We ran DFT (r2SCAN) on MgIn2N2 in R-3m (at 600 K) and found that its frequency below which phonons contribute 50% of κ$_L$ is 69 cm^-1 and its frequency below which phonons contribute 90% of κ$_L$ is 159 cm^-1.
When interstitial H in YCuOSe in P4/nmm, #129 is calculated with r2SCAN with HSE06 band edges, the unpaired electron count at charge +1 is 0.00, the unpaired electron count at charge 0 is 1 and the unpaired electron count at charge -1 is 0.00.
When PtCu in P4/nmm is calculated with WC (remark: doubtful: it includes the strain energy of another functional's geometry), the E$_f$ is -0.08 eV/atom.
We ran DFT-LDA on Be$_4$IrAl in F$\bar{4}$3m, #216 and found that its strong-absorption edge at α = 10 × 10⁴ cm⁻¹ is 1.517 eV, its reflectance R at λ = 589 nm is 45.34 %, its 589 nm refractive index is 4.746, its k at 589 nm is 1.310, its 193 nm refractive index is 2.500 and its k at 193 nm is 2.740.